Computed values

r2SCAN gives Au3Sr6N (P21/c, no. 14) a unit cell volume of 627.2 Å³, a number of formula units Z of 2 and a volume per atom of 31.36 Å³.

r2SCAN gives Sn2ZnGd (P4/nmm, no. 129) a unit-cell volume (Z = 2) of 188.6 Å³.

r2SCAN predicts that Sc3ZrC2NHF (R3m, no. 160) has a unit cell volume (hexagonal axes) of 321.0 Å³, a number of atoms in the cell of 27 and a volume per atom of 11.89 Å³.

PET-OMat-S (machine-learned potential) predicts that Ca4PI5 (C2/m, no. 12) has a conventional cell volume of 735.7 Å³ and a number of atoms in the cell of 20.

PBE predicts that GeTa2O6 (Cc) has a cell volume of 470.9 Å³ and a number of formula units Z of 4.

PBEsol predicts that α-quartz GeO2 (P3121) has a unit cell volume of 122.6 Å³ and a number of formula units Z of 3.

PBEsol predicts that Ta2Ge3 (C2/m, no. 12) has a unit cell volume of 162.5 Å³, a number of formula units Z of 2 and a volume per atom of 16.25 Å³.

r2SCAN gives SnAuCdLi (F-43m, no. 216) a conventional cell volume of 307.1 Å³ and a number of formula units Z of 4.